compound	space group	theory	remark	result
rock-salt RbI	Fm-3m	PBE	-	cell volume V (Z = 4) 420.2 Å³; volume per atom 52.52 Å³
ordered Rb0.5K0.5Cl	#123	PW91	-	cell volume V (4 atoms) 141.4 Å³
ReAg	#65	AM05	-	cell volume V (Z = 2) 62.31 Å³; volume per atom 15.58 Å³
C40 tantalum disilicide	-	PBE	-	cell volume V 132.0 Å³; number of formula units Z 3
L12 PtAu3	#221	EAM (force field)	-	cell volume V (Z = 1) 68.99 Å³; volume per atom 17.25 Å³
Lu2Pd2In	P4/mbm	r2SCAN	-	cell volume V (Z = 2) 207.9 Å³
CaMg2As2	#164	r2SCAN	-	cell volume V (Z = 1) 116.4 Å³; volume per atom 23.29 Å³
Ca2MgSe3	#71	PBEsol	-	cell volume V 283.7 Å³; number of formula units Z 2
rocksalt strontium oxide	-	WC	-	cell volume V 135.0 Å³; number of formula units Z 4
Zr2Au	#139	MACE-MPA-0 (machine-learned potential)	-	cell volume V 126.6 Å³; number of atoms in the cell 6
ordered Ga0.5Al0.5Sb	#160	AM05	-	cell volume V (hexagonal axes, 12 atoms) 348.1 Å³
LaNiPbH2	P63/mmc	r2SCAN	-	cell volume V (Z = 2) 153.4 Å³
Au2CuSn	P4/mmm	PBEsol	-	cell volume V (4 atoms) 68.16 Å³
LaHS	#194	HSEsol	-	cell volume V 104.7 Å³; number of formula units Z 2; volume per atom 17.45 Å³
zinc phosphorus trisulfide	#12	B3LYP	it relaxed far from the starting structure	cell volume V (20 atoms) 697.4 Å³; volume per atom 34.87 Å³
YAuZn4	#191	PET-OMAD-S (machine-learned potential)	-	cell volume V 101.1 Å³; number of formula units Z 1